Calculated properties

DFT-r2SCAN run on NaGdRe4O16·4H2O (P-4n2) finished: electron occupation of the 5d subshell per gadolinium atom = 1.1, barycentre of the filled part of the Gd 5d band referenced to the valence band edge E_v = -2.92 eV, electron occupation of the 4f subshell per gadolinium atom = 7.0, barycentre of the filled part of the Gd 4f band referenced to the valence band edge E_v = -1.86 eV, electron occupation of the 5d subshell per rhenium atom = 3.9, barycentre of the filled part of the Re 5d band referenced to the valence band edge E_v = -3.96 eV
DFT-r2SCAN run on Ti4AuZnN2 (P-6m2) finished: electron occupation of the 3d subshell per titanium atom = 2.8, mean energy of the filled titanium 3d states measured from the Fermi level = -2.44 eV, electron occupation of the 5d subshell per gold atom = 9.6, mean energy of the filled gold 5d states measured from the Fermi level = -4.91 eV, electron occupation of the 3d subshell per zinc atom = 9.9, mean energy of the filled zinc 3d states measured from the Fermi level = -6.94 eV
DFT-r2SCAN run on Y4AgSe2S (P2/m) finished: electron occupation of the 3p subshell per sulfur atom = 4.7, mean energy of the filled sulfur 3p states measured from the Fermi level = -5.13 eV
DFT-r2SCAN run on YbCdP2O7 (P-1) finished: electron occupation of the 3p subshell per phosphorus atom = 1.0, mean energy of the filled phosphorus 3p states measured from the Fermi level = -9.66 eV, electron occupation of the 2p subshell per oxygen atom = 4.7, mean energy of the filled oxygen 2p states measured from the Fermi level = -7.47 eV
DFT-r2SCAN run on AgScSnS3 (Pnma) finished: electron occupation of the 3p subshell per sulfur atom = 4.8, barycentre of the filled part of the S 3p band referenced to the valence band edge E_v = -2.95 eV
r²SCAN+rVV10 run on K3Y2CrSe6 (C2/m) finished: electron occupation of the 3p subshell per potassium atom = 6.0, barycentre of the filled part of the K 3p band referenced to the valence band edge E_v = -13.49 eV, electron occupation of the 4d subshell per yttrium atom = 1.8, electron occupation of the 3d subshell per chromium atom = 4.6, barycentre of the filled part of the Cr 3d band referenced to the valence band edge E_v = -1.80 eV, electron occupation of the 4p subshell per selenium atom = 4.9
r²SCAN+rVV10 run on Tl5AcTe4 (C2/m) finished: electron occupation of the 6s subshell per thallium atom = 1.8, barycentre of the filled part of the Tl 6s band referenced to the valence band edge E_v = -5.08 eV, electron occupation of the 6p subshell per thallium atom = 1.2, electron occupation of the 6d subshell per actinium atom = 1.9, electron occupation of the 5f subshell per actinium atom = 0.4, barycentre of the filled part of the Ac 5f band referenced to the valence band edge E_v = -2.83 eV
r²SCAN+U run on LiCu2O2 (Pnma) finished: electron occupation of the 3d subshell per copper atom = 9.5, barycentre of the filled part of the Cu 3d band referenced to the valence band edge E_v = -3.52 eV, electron occupation of the 2p subshell per oxygen atom = 5.2, barycentre of the filled part of the O 2p band referenced to the valence band edge E_v = -3.78 eV
DFT-r2SCAN run on Ce2Pt2Cd (P4/mbm) finished: electron occupation of the 5d subshell per cerium atom = 2.3, mean energy of the filled cerium 5d states measured from the Fermi level = -2.74 eV, electron occupation of the 4f subshell per cerium atom = 1.2, mean energy of the filled cerium 4f states measured from the Fermi level = -0.50 eV, electron occupation of the 5d subshell per platinum atom = 8.9, mean energy of the filled platinum 5d states measured from the Fermi level = -3.47 eV
r²SCAN+rVV10 run on Tl6PaCl12 (R-3) finished: electron occupation of the 3p subshell per chlorine atom = 5.3, mean energy of the filled chlorine 3p states measured from the Fermi level = -2.39 eV
r²SCAN+rVV10 run on C7H5CuN4S (P21/c) finished: electron occupation of the 3d subshell per copper atom = 9.7, barycentre of the filled part of the Cu 3d band referenced to the valence band edge E_v = -1.36 eV, electron occupation of the 2p subshell per carbon atom = 2.5, barycentre of the filled part of the C 2p band referenced to the valence band edge E_v = -6.25 eV, electron occupation of the 2p subshell per nitrogen atom = 2.8, barycentre of the filled part of the N 2p band referenced to the valence band edge E_v = -6.38 eV
DFT-r2SCAN run on La2Cu4Ga3Sn (P-4m2) finished: electron occupation of the 5p subshell per tin atom = 2.9, mean energy of the filled tin 5p states measured from the Fermi level = -3.11 eV
DFT-r2SCAN run on ZrCuIn2 (P4/mmm) finished: electron occupation of the 5p subshell per indium atom = 2.3, mean energy of the filled indium 5p states measured from the Fermi level = -3.15 eV
DFT-r2SCAN run on SrAu4ZnAl2 (R-3m) finished: electron occupation of the 5d subshell per gold atom = 9.7, mean energy of the filled gold 5d states measured from the Fermi level = -5.23 eV, electron occupation of the 3d subshell per zinc atom = 10, mean energy of the filled zinc 3d states measured from the Fermi level = -8.08 eV, electron occupation of the 3p subshell per aluminum atom = 2.7, mean energy of the filled aluminum 3p states measured from the Fermi level = -3.68 eV
r²SCAN+rVV10 run on C10H10N2O4 (P-1) finished: electron occupation of the 2p subshell per nitrogen atom = 3.7, barycentre of the filled part of the N 2p band referenced to the valence band edge E_v = -2.74 eV
DFT-r2SCAN run on CaCu3Zn2 (P6/mmm) finished: electron occupation of the 3d subshell per copper atom = 9.8, mean energy of the filled copper 3d states measured from the Fermi level = -3.15 eV, electron occupation of the 3d subshell per zinc atom = 10, mean energy of the filled zinc 3d states measured from the Fermi level = -7.56 eV
r²SCAN+rVV10 run on K3ScSb2Se6 (C2/m) finished: electron occupation of the 4p subshell per selenium atom = 4.8, barycentre of the filled part of the Se 4p band referenced to the valence band edge E_v = -2.27 eV
DFT-r2SCAN run on EuNb2O6 (Pnma) finished: electron occupation of the 5d subshell per europium atom = 0.9, barycentre of the filled part of the Eu 5d band referenced to the valence band edge E_v = -5.89 eV, electron occupation of the 4f subshell per europium atom = 6.7, barycentre of the filled part of the Eu 4f band referenced to the valence band edge E_v = -0.29 eV, electron occupation of the 4d subshell per niobium atom = 2.5, barycentre of the filled part of the Nb 4d band referenced to the valence band edge E_v = -6.68 eV
r²SCAN+U+rVV10 run on MnTcCl6 (C2) finished: electron occupation of the 3d subshell per manganese atom = 5.2, barycentre of the filled part of the Mn 3d band referenced to the valence band edge E_v = -2.65 eV, electron occupation of the 4d subshell per technetium atom = 5.1, barycentre of the filled part of the Tc 4d band referenced to the valence band edge E_v = -3.00 eV, electron occupation of the 3p subshell per chlorine atom = 5.4, barycentre of the filled part of the Cl 3p band referenced to the valence band edge E_v = -2.50 eV
DFT-r2SCAN run on Th2Mn12P7 (P-6) finished: electron occupation of the 6d subshell per thorium atom = 3.1, mean energy of the filled thorium 6d states measured from the Fermi level = -3.46 eV, electron occupation of the 5f subshell per thorium atom = 0.7, mean energy of the filled thorium 5f states measured from the Fermi level = -2.10 eV, electron occupation of the 3d subshell per manganese atom = 5.8, mean energy of the filled manganese 3d states measured from the Fermi level = -2.72 eV
DFT-r2SCAN run on FePt2Cu2 (C2/m) finished: electron occupation of the 3d subshell per iron atom = 6.5, mean energy of the filled iron 3d states measured from the Fermi level = -3.78 eV, electron occupation of the 5d subshell per platinum atom = 9.1, mean energy of the filled platinum 5d states measured from the Fermi level = -3.55 eV, electron occupation of the 3d subshell per copper atom = 9.7, mean energy of the filled copper 3d states measured from the Fermi level = -2.76 eV
DFT-r2SCAN run on YAgZn3 (Cmcm) finished: electron occupation of the 4d subshell per yttrium atom = 2.5, mean energy of the filled yttrium 4d states measured from the Fermi level = -1.83 eV, electron occupation of the 4d subshell per silver atom = 9.8, mean energy of the filled silver 4d states measured from the Fermi level = -5.25 eV, electron occupation of the 3d subshell per zinc atom = 10, mean energy of the filled zinc 3d states measured from the Fermi level = -7.39 eV
r²SCAN+U run on Cs2TlMoF6 (Fm-3m) finished: electron occupation of the 4d subshell per molybdenum atom = 3.9, barycentre of the filled part of the Mo 4d band referenced to the valence band edge E_v = -2.33 eV, electron occupation of the 2p subshell per fluorine atom = 5.7, barycentre of the filled part of the F 2p band referenced to the valence band edge E_v = -4.09 eV
DFT-r2SCAN run on Al2CrS4 (Imma) finished: electron occupation of the 3p subshell per aluminum atom = 1.6, electron occupation of the 3d subshell per chromium atom = 4.8, mean energy of the filled chromium 3d states measured from the Fermi level = -2.70 eV, electron occupation of the 3p subshell per sulfur atom = 4.8, mean energy of the filled sulfur 3p states measured from the Fermi level = -4.92 eV